First-principles data

[MACE-MPA-0+D3(BJ) (machine-learned potential)] α-MgCl2 (R-3m): conventional cell volume (hexagonal axes) = 197.0 Å³, number of formula units Z = 3
[r2SCAN+rVV10] KAuI2 (Pnma): conventional cell volume = 592.5 Å³, number of atoms in the cell = 16